Calculated properties

Calculations on Mn₂Ge in P6₃/mmc with HSE12 (remark: doubtful) yield a conventional cell volume (Z = 2) of 104.3 Å³.

With r2SCAN+U, we obtain for TiBaF₅ in Imma a conventional cell volume (Z = 4) of 442.7 Å³.

Calculations on Zn₂MgO₃ in Cm with r2SCAN meta-GGA yield a unit-cell volume of 284.3 Å³ and a number of formula units Z of 4.

With MACE-MPA-0 (machine-learned potential), we obtain for Ga2AlN3 in C2/c a unit cell volume (24 atoms) of 222.8 Å³ and a volume per atom of 9.281 Å³.

With GGA-PBEsol, we obtain for SnCd₂S₂Te in Imm2 a conventional cell volume (Z = 2) of 281.0 Å³ and a volume per atom of 23.42 Å³.

Calculations on Fe₂LiSbO₆ in Fdd2 with r2SCAN+U yield a unit cell volume (Z = 8) of 873.6 Å³.

Calculations on Zr2Co3Al in P63/mmc with r2SCAN meta-GGA yield a unit cell volume of 174.1 Å³ and a number of atoms in the cell of 12.

With r2SCAN+rVV10, we obtain for ClF in P2₁/c a unit cell volume of 141.7 Å³, a number of atoms in the cell of 8 and a volume per atom of 17.71 Å³.

With r2SCAN meta-GGA, we obtain for Ga₃W₂V₄C₃ in C2/c a cell volume (Z = 4) of 587.5 Å³.

Calculations on B2 MgAu in Pm3̄m with BLYP yield a cell volume V (2 atoms) of 37.08 Å³.

With r2SCAN+rVV10, we obtain for LiSbO3 in Pnna a unit cell volume (20 atoms) of 214.2 Å³.

With r2SCAN+D3(BJ)-ATM, we obtain for Pt₃Se₄Te₂ in Cm a unit cell volume of 402.1 Å³, a number of formula units Z of 2 and a volume per atom of 22.34 Å³.